First-principles data

crystal; symmetry; case; theory; remark; result
ordered NaIn0.5Al0.5Se2; I-4, #82; -; AM05; -; "orientationally averaged effective hole mass (harmonic average) 0.607 m_0; isotropic shear modulus μ (Hill approximation) 9.19 GPa; polycrystalline Young's modulus (Hill) 24.59 GPa; C11 51.32 GPa; C12 20.59 GPa"
ordered Ga0.6Al0.4P0.8As0.2; R3m, #160; -; DFT-PBEsol; -; "orientationally averaged effective hole mass (harmonic average) 0.269 m_0; isotropic shear modulus μ (Hill approximation) 48.05 GPa; polycrystalline Young's modulus (Hill) 120.7 GPa; C11 155.0 GPa; C12 50.23 GPa"
Ag4Ge2S4TeSe; Cm; +2% biaxial strain in the (001) plane; AM05; -; orientationally averaged effective hole mass (harmonic average) 0.197 m_0
Pb3Cd2S5; R-3m, #166; -; DFT-PBEsol; -; orientationally averaged effective hole mass (harmonic average) 0.564 m_0
K2Ca2SbBi; P4mm, #99; -; DFT-r2SCAN; doubtful; orientationally averaged effective hole mass (harmonic average) 2.233 m_0
PbCO3; Pmmn, #59; pressurized to 8 GPa; DFT (LDA); doubtful; orientationally averaged effective hole mass (harmonic average) 2.286 m_0
MgCuInTe2S; Cm; -; HISS; -; "orientationally averaged effective hole mass (harmonic average) 0.542 m_0; energy of mixing ΔE_mix (reference states: MgCuInTe3 and MgCuInS3, both in space group Cm) 46.48 meV atom⁻¹"
beta-Li3N; P63/mmc; -; HLE16; -; orientationally averaged effective hole mass (harmonic average) 1.269 m_0
K2BiSbS2Te2; Pm; 1 + 1 superlattice; DFT-r2SCAN; doubtful; orientationally averaged effective hole mass (harmonic average) 0.978 m_0
CH4N2Se; P4/nmm, #129; -; GLLB-SC; -; orientationally averaged effective hole mass (harmonic average) 2.011 m_0
Ge6SnSe8; R-3; +2.4% shear strain between [1-100] and [0001]; r2SCAN+rVV10; doubtful; orientationally averaged effective hole mass (harmonic average) 0.902 m_0
ordered KSn0.5Ge0.5Br3; R3, #146; -; DFT (LDA); -; orientationally averaged effective hole mass (harmonic average) 0.143 m_0